Simulation summary

HSE06 hybrid DFT predicts that Pd3Al (Pm-3m) (on the lattice of Pd3In) (remark: without LO-TO splitting) has a highest zone-center phonon frequency of 177 cm-1.
r2SCAN meta-GGA gives CrAsTe (P213) a highest phonon frequency of 254 cm-1, a mean phonon frequency of 168 cm-1, a Debye temperature of the mean phonon frequency of 322 K, a widest phonon gap of 46 cm-1, a zero point energy of 31.2 meV/atom and an isochoric specific heat at 298 K of 0.277 J/(g K).
HSE06+D3(BJ) predicts that a P substitutional on S (site 4 of 5) in ZrMo3S5Te3 (P3m1) (1 out of 20) (remark: doubtful: the run may have ended in a false, metastable or unconverged electronic or spin state) has a net spin moment of the cell of 0.726 μB and a largest spin moment on one atom of 0.178 μB.
Experimentally, HfSiO4 (amorphous) has a band gap of 6.0 eV. HSE06 with spin-orbit coupling predicts that HfSiO4 (I4_1/amd) has a theoretical band gap of 7.24 eV.